{"compound": "NiSi2(111)/ZrSe2 monolayer contact", "method": "r²SCAN+rVV10", "rigid work of separation [J/m2]": 0.709, "interface distance d [Å]": 2.546, "contact work function [eV]": 4.737}
{"compound": "NiTe2/ZrS2 monolayer contact", "method": "r²SCAN+rVV10", "rigid work of separation [J/m2]": 0.295, "interface distance d [Å]": 3.305, "contact work function [eV]": 4.648, "vacuum level change (sheet-covered minus bare surface) [eV]": 0.684}
{"compound": "IrTe2/MoSSe monolayer (Se side down) contact", "method": "r²SCAN+rVV10", "rigid work of separation [J/m2]": 0.335, "interface distance d [Å]": 3.39, "contact work function [eV]": 5.10, "vacuum level change (sheet-covered minus bare surface) [eV]": 0.436}
{"compound": "HfN(100)/GeS monolayer contact", "method": "r²SCAN+rVV10", "remark": "the sheet didn't stay whole", "rigid work of separation [J/m2]": 1.97, "interface distance d [Å]": 2.79, "contact work function [eV]": 2.28, "vacuum level change (sheet-covered minus bare surface) [eV]": 1.61}
{"compound": "Pb(110)/BiOBr monolayer contact", "method": "r²SCAN+rVV10", "rigid work of separation [J/m2]": 0.283, "interface distance d [Å]": 3.173, "contact work function [eV]": 3.771, "vacuum level change (sheet-covered minus bare surface) [eV]": 0.619}
{"compound": "Bi(0001)/BiOI monolayer contact", "method": "r²SCAN+rVV10", "rigid work of separation [J/m2]": 0.272, "interface distance d [Å]": 3.226, "contact work function [eV]": 4.218, "vacuum level change (sheet-covered minus bare surface) [eV]": 0.210}
{"compound": "monolayer TiS3 on Al(111)", "method": "r²SCAN+rVV10", "remark": "the sheet didn't stay whole", "rigid work of separation [J/m2]": 1.57, "interface distance d [Å]": 2.39, "contact work function [eV]": 4.06}
{"compound": "Hf(10-10)/MoSi2N4 monolayer contact", "method": "r²SCAN+rVV10", "rigid work of separation [J/m2]": 0.804, "interface distance d [Å]": 2.50, "contact work function [eV]": 4.03, "vacuum level change (sheet-covered minus bare surface) [eV]": -0.605}
{"compound": "Al(111)/SnO monolayer contact", "method": "r²SCAN+rVV10", "rigid work of separation [J/m2]": 0.469, "interface distance d [Å]": 2.791, "contact work function [eV]": 4.114, "vacuum level change (sheet-covered minus bare surface) [eV]": -0.304}
{"compound": "ZrC(100)/WSSe monolayer (S side down) contact", "method": "r²SCAN+rVV10", "rigid work of separation [J/m2]": 0.557, "interface distance d [Å]": 3.04, "contact work function [eV]": 4.02, "vacuum level change (sheet-covered minus bare surface) [eV]": -0.487}
{"compound": "monolayer SnO on Sb(0001)", "method": "r²SCAN+rVV10", "rigid work of separation [J/m2]": 0.299, "interface distance d [Å]": 2.99, "contact work function [eV]": 4.21, "vacuum level change (sheet-covered minus bare surface) [eV]": -0.251}
{"compound": "monolayer MoS2 on Ta(111)", "method": "r²SCAN+rVV10", "rigid work of separation [J/m2]": 2.142, "interface distance d [Å]": 1.889, "contact work function [eV]": 3.895, "vacuum level change (sheet-covered minus bare surface) [eV]": 0.846}